Computed values

EuHgPb (P63mc) was studied in DFT-r2SCAN, where its convex hull distance ΔE_hull equals 0.0 meV atom⁻¹, its atomization energy per atom equals 2.41 eV/atom, its DOS at the Fermi level equals 0.17 per eV per atom, its Sommerfeld constant without mass enhancement equals 1.23 mJ/(mol K²), its density ρ equals 10.62 g/cm3 and its formation energy with SOC equals -0.626 eV/atom. ZrNi4Cu (F-43m) was studied in PBEsol+DMFT, where its Sommerfeld coefficient equals 12.600 mJ/(mol K²). Fe3VSi2 (P-3m1) was studied in DFT-r2SCAN, where its convex hull distance ΔE_hull equals 18 meV atom⁻¹, its atomization energy per atom equals 4.99 eV/atom, its DOS at the Fermi level equals 0.25 per eV per atom, its Sommerfeld constant without mass enhancement equals 3.60 mJ/(mol K²) and its density ρ equals 7.07 g/cm3. Fe13Si3 (Pm-3m) was studied in DFT-r2SCAN, where its convex hull distance ΔE_hull equals 17 meV atom⁻¹, its atomization energy per atom equals 4.82 eV/atom, its DOS at the Fermi level equals 0.71 per eV per atom, its Sommerfeld constant without mass enhancement equals 26.7 mJ/(mol K²) and its density ρ equals 7.42 g/cm3. Within DFT-r2SCAN, BiPd5Ca2 (I4mm) is found to have a convex hull distance ΔE_hull of 64 meV atom⁻¹, an atomization energy per atom of 3.92 eV/atom, a DOS at the Fermi level of 0.54 per eV per atom, a Sommerfeld constant without mass enhancement of 10.16 mJ/(mol K²), a density ρ of 9.00 g/cm3 and a formation energy with SOC of -0.531 eV/atom. IrRh6In (P4/mmm) (+3% uniaxial strain along [001]) was studied in PBEsol+DMFT, where its Sommerfeld coefficient equals 19.304 mJ/(mol K²). Ti12GaAl3 (Pmmm) was studied in DFT-r2SCAN, where its convex hull distance ΔE_hull equals 51 meV atom⁻¹, its atomization energy per atom equals 4.62 eV/atom, its DOS at the Fermi level equals 0.99 per eV per atom, its Sommerfeld constant without mass enhancement equals 37.3 mJ/(mol K²) and its density ρ equals 4.52 g/cm3. Within DFT-r2SCAN, PdAu15 (P-6m2) is found to have a phonon entropy S_ph(50 K) of 166 J/(mol K), a phonon entropy S_ph(100 K) of 378 J/(mol K), a phonon entropy S_ph(200 K) of 634 J/(mol K), a phonon entropy S_ph(298 K) of 789 J/(mol K), a phonon entropy S_ph(600 K) of 1066 J/(mol K) and a phonon entropy S_ph(1000 K) of 1269 J/(mol K). MoCs2Br5I (I4mm) (-0.75% biaxial strain in the (001) plane) was studied in PBEsol+DMFT, where its Sommerfeld coefficient equals 103.86 mJ/(mol K²). Within DFT-r2SCAN, In3Rh2NiZr2Hf (Amm2) is found to have a convex hull distance ΔE_hull of 4 meV atom⁻¹, an atomization energy per atom of 5.16 eV/atom, a DOS at the Fermi level of 0.41 per eV per atom, a Sommerfeld constant without mass enhancement of 8.73 mJ/(mol K²), a density ρ of 9.80 g/cm3 and a formation energy with SOC of -0.665 eV/atom. Within DFT-r2SCAN, FeTiGe (Amm2) is found to have a convex hull distance ΔE_hull of 17 meV atom⁻¹, an atomization energy per atom of 4.91 eV/atom, a DOS at the Fermi level of 0.51 per eV per atom, a Sommerfeld constant without mass enhancement of 3.63 mJ/(mol K²) and a density ρ of 6.93 g/cm3. Within DFT-r2SCAN, Sr4NF5 (Immm) is found to have a heat capacity C_v at 50 K of 52 J/(mol K), a heat capacity C_v at 100 K of 132 J/(mol K), a heat capacity C_v at 200 K of 204 J/(mol K), a heat capacity C_v at 298 K of 227 J/(mol K), a heat capacity C_v at 600 K of 243 J/(mol K) and a heat capacity C_v at 1000 K of 247 J/(mol K).